rhombohedral CsPd2Ag (R-3m, #166) was studied in r2SCAN meta-GGA, where its volume of the unit cell (hexagonal axes, 36 atoms) equals 802.8 Å³.
orthorhombic CsLiCd2S3 (P2221, #17) was studied in r2SCAN meta-GGA, where its unit-cell volume (14 atoms) equals 363.6 Å³.
Within r2SCAN meta-GGA, tetragonal Li2EuGeS4 (I-42m, #121) is found to have a cell volume (Z = 2) of 328.8 Å³ and a volume per atom of 20.55 Å³.
Within DFT (PBE), hexagonal Sc3Pt3AlSi2 (P-62m, #189) is found to have a unit cell volume (Z = 1) of 150.5 Å³.
BaFe2OS2 (Pmmn) was studied in r2SCAN meta-GGA, where its unit cell volume (12 atoms) equals 246.6 Å³ and its volume per atom equals 20.55 Å³.
Within DFT (PBE), cubic perovskite thallium manganese chloride (Pm-3m, #221) is found to have a unit cell volume of 127.8 Å³ and a number of atoms in the cell of 5.
cubic gold (Au) (Im-3m, #229) was studied in DFT (PBEsol), where its volume of the conventional unit cell (2 atoms) equals 34.13 Å³.
Within DFT (PBEsol), tetragonal BaCuZnGa2 (I-4m2, #119) is found to have a volume of the unit cell of 205.0 Å³ and a number of atoms in the cell of 10.
Within DFT-LDA, cubic TaCo2 (Fd-3m, #227) (remark: doubtful) is found to have a conventional cell volume of 285.8 Å³ and a number of formula units Z of 8.
Within DFT-LDA, trigonal BAlAsN (P3m1, #156) is found to have a cell volume V (Z = 1) of 48.35 Å³.
Within r2SCAN+U, orthorhombic Na2NiF4 (Pbam, #55) is found to have a volume of the unit cell of 164.5 Å³ and a number of formula units Z of 2.
tetragonal TaCu3 (P4/mmm, #123) was studied in rSCAN, where its unit cell volume equals 52.73 Å³ and its number of atoms in the cell equals 4.
triclinic UW7Sb16O48 (P1, #1) was studied in r2SCANh, where its cell volume (72 atoms) equals 1035 Å³ and its volume per atom equals 14.38 Å³.
Within r2SCAN+D3(BJ)-ATM, orthorhombic Hg4SeS3 (Amm2, #38) is found to have a unit cell volume of 446.1 Å³ and a number of formula units Z of 2.
Within HSE06 hybrid DFT, tetragonal V6CrMo3Al2 (I4mm, #107) is found to have a unit-cell volume of 331.3 Å³ and a number of atoms in the cell of 24.
tetragonal MgIr8Al7 (P4/mmm, #123) was studied in r2SCAN meta-GGA, where its volume of the unit cell equals 216.2 Å³ and its number of atoms in the cell equals 16.